When PdAu2Zn4 (space group Cmmm) is calculated with r2SCAN, the real part of the dielectric function at 633 nm is -17 and the Im(ε) at 633 nm is 9.0. When Ba1 Ir1 La2 Sr1 (space group P4/mmm, no. 123) is calculated with r2SCAN, the real part of the dielectric function at 633 nm is -1.0 and the Im(ε) at 633 nm is 16. We ran r2SCAN on As3 Ni2 Pd4 (space group Amm2, no. 38) and found that its real part of the dielectric function at 633 nm is -2.5 and its Im(ε) at 633 nm is 19. When Fe2 Mn1 Sn1 (space group I4mm, no. 107) is calculated with r2SCAN, the real part of the dielectric function at 633 nm is 1.1 and the Im(ε) at 633 nm is 25. When Sc5N4 (space group R-3m) is calculated with r2SCAN, the real part of the dielectric function at 633 nm is -0.72 and the Im(ε) at 633 nm is 3.5. We ran r2SCAN on C4 N1 Zr5 (space group R-3m, no. 166) and found that its real part of the dielectric function at 633 nm is 9.1 and its Im(ε) at 633 nm is 14. We ran r2SCAN on W2PdPt8 (space group C2/m) and found that its real part of the dielectric function at 633 nm is -11 and its Im(ε) at 633 nm is 32. We ran r2SCAN on Au5 Y2 Zn5 (space group Pmmm, no. 47) and found that its real part of the dielectric function at 633 nm is -9.3 and its Im(ε) at 633 nm is 9.5. We ran r2SCAN on Al4 Au1 Ca2 Pt3 (space group P-4m2, no. 115) and found that its real part of the dielectric function at 633 nm is -14 and its Im(ε) at 633 nm is 13. When ordered Mg₀.₅Zn₂.₅Zr₂ (space group P4/mmm, no. 123) is calculated with r2SCAN, the real part of the dielectric function at 633 nm is 1.5 and the Im(ε) at 633 nm is 25. We ran r2SCAN on As1 Rh5 Sn1 (space group P4/mmm, no. 123) and found that its real part of the dielectric function at 633 nm is -1.3 and its Im(ε) at 633 nm is 28. When Ba2Ir2Al3 (space group C2/m) is calculated with r2SCAN, the real part of the dielectric function at 633 nm is -2.0 and the Im(ε) at 633 nm is 12. We ran r2SCAN on Ge1 Ni3 Y3 (space group C2/m, no. 12) and found that its real part of the dielectric function at 633 nm is -5.2 and its Im(ε) at 633 nm is 18. When Al1 Sc2 Zr1 (space group I-4m2, no. 119) is calculated with r2SCAN, the real part of the dielectric function at 633 nm is -3.1 and the Im(ε) at 633 nm is 25. We ran r2SCAN on As3 Ca2 Mg1 Rh4 (space group P-4m2, no. 115) and found that its real part of the dielectric function at 633 nm is -2.1 and its Im(ε) at 633 nm is 17. When Ca1 In1 Pt2 Sn1 (space group P2₁/m, no. 11) is calculated with r2SCAN, the real part of the dielectric function at 633 nm is -11 and the Im(ε) at 633 nm is 15. We ran r2SCAN+rVV10 on AgAsSe (space group Pnma) and found that its real part of the dielectric function at 633 nm is 11 and its Im(ε) at 633 nm is 6.2. When Ge1 Pt1 Te4 (space group C2/m, no. 12) is calculated with r2SCAN+rVV10, the real part of the dielectric function at 633 nm is -7.0 and the Im(ε) at 633 nm is 29. When La2IrCu (space group Amm2) is calculated with r2SCAN, the real part of the dielectric function at 633 nm is 0.29 and the Im(ε) at 633 nm is 22. We ran r2SCAN on ZrPd4Pt3 (space group Immm) and found that its real part of the dielectric function at 633 nm is -9.3 and its Im(ε) at 633 nm is 34. We ran r2SCAN on La1 Mg4 Zn2 (space group Cmmm, no. 65) and found that its real part of the dielectric function at 633 nm is -12 and its Im(ε) at 633 nm is 20. When B1 Bi2 Nb4 (space group I4/m, no. 87) is calculated with r2SCAN, the real part of the dielectric function at 633 nm is 5.7 and the Im(ε) at 633 nm is 29. When Sc3Pd2Al4 (space group C2/m) is calculated with r2SCAN, the real part of the dielectric function at 633 nm is -5.4 and the Im(ε) at 633 nm is 15. When Ca3PdPt8 (space group R-3m) is calculated with r2SCAN, the real part of the dielectric function at 633 nm is -10 and the Im(ε) at 633 nm is 22. When Ba1 Ge2 Te4 (space group I4/m, no. 87) is calculated with r2SCAN+rVV10, the real part of the dielectric function at 633 nm is 9.6 and the Im(ε) at 633 nm is 6.5. We ran r2SCAN on Ta2 Ti1 W8 (space group C2/m, no. 12) and found that its real part of the dielectric function at 633 nm is -1.4 and its Im(ε) at 633 nm is 24. We ran r2SCAN on Hf6 Ni1 Sn2 (space group P-62m, no. 189) and found that its real part of the dielectric function at 633 nm is 0.27 and its Im(ε) at 633 nm is 20. We ran r2SCAN on Al1 Ge2 Ni7 (space group I4/mmm, no. 139) and found that its real part of the dielectric function at 633 nm is -9.3 and its Im(ε) at 633 nm is 17. We ran r2SCAN on Eu1 Si1 Zn1 (space group P6₃/mmc, no. 194) and found that its real part of the dielectric function at 633 nm is 3.8 and its Im(ε) at 633 nm is 15. We ran r2SCAN on Al1 Li2 Pt1 (space group F-43m, no. 216) and found that its real part of the dielectric function at 633 nm is -15 and its Im(ε) at 633 nm is 6.2. When TiCu5Zn2 (space group I4/mmm) is calculated with r2SCAN, the real part of the dielectric function at 633 nm is 3.1 and the Im(ε) at 633 nm is 23. When Sr2Pd2In3 (space group C2/m) is calculated with r2SCAN, the real part of the dielectric function at 633 nm is -5.9 and the Im(ε) at 633 nm is 14.